Computed values

Y2S3 (diyttrium trisulfide) (space group #62)
functional: HSE06+D3
unit cell volume: 410.6 Å³
number of atoms in the cell: 20
volume per atom: 20.53 Å³

RuAl5 (space group #164)
functional: r²SCAN
conventional cell volume (6 atoms): 92.26 Å³

Co2Si (space group Fm-3m)
functional: GGA-PBEsol
unit cell volume (12 atoms): 141.5 Å³

Lu2S3 (lutetium sesquisulfide) (space group #62)
functional: r2SCAN+rVV10
unit-cell volume (20 atoms): 401.0 Å³
volume per atom: 20.05 Å³

Zr4FeCo3 (space group #139)
functional: GGA-PBEsol
remark: doubtful: it relaxed to a cell whose proportions differ from the given one's by over 8%
unit-cell volume: 248.0 Å³
number of formula units Z: 2
volume per atom: 15.50 Å³

PbSc2SnO6 (space group #146)
functional: MACE-MPA-0+D3(BJ) (machine-learned potential)
volume of the conventional unit cell (hexagonal axes): 396.3 Å³
number of atoms in the cell: 30

GaPO4 (gallium(III) phosphate) (space group #82)
functional: SevenNet-l3i5+D3(BJ) (machine-learned potential)
volume of the conventional unit cell (Z = 2): 176.6 Å³

Ba4SeS2Te (space group #47)
functional: rev-vdW-DF2
cell volume V: 296.2 Å³
number of formula units Z: 1

elpasolite Cs2NaYbCl6
functional: HSE
cell volume V: 1243 Å³
number of atoms in the cell: 40

TiSi4C5 (space group #160)
functional: PET-OMat-S (machine-learned potential)
cell volume (hexagonal axes, Z = 3): 331.5 Å³

Mg2AgSn2 (space group #65)
functional: r²SCAN
conventional cell volume: 223.1 Å³
number of atoms in the cell: 10

KI3 (potassium triiodide) (space group #139)
functional: MACE-MPA-0 (machine-learned potential)
unit cell volume: 360.4 Å³
number of atoms in the cell: 8

Mg2NiO3 (space group #123)
functional: HSE
volume of the conventional unit cell (36 atoms): 330.8 Å³

anatase-type zirconium(IV) oxide
functional: MACE-MPA-0 (machine-learned potential)
unit cell volume: 179.9 Å³
number of atoms in the cell: 12
volume per atom: 14.99 Å³

Ga4TeSe2S (space group Pm)
functional: r2SCAN+D3(BJ)
unit-cell volume (8 atoms): 203.8 Å³
volume per atom: 25.47 Å³

Cr2Co (space group #227)
functional: r²SCAN
conventional cell volume: 269.1 Å³
number of formula units Z: 8
volume per atom: 11.21 Å³